Formula  Space group  Theory  Energy relative to the I-42d ordering [meV/atom]
ordered In0.5Ga0.5Bi  Pmm2, no. 25  PBEsol  7.725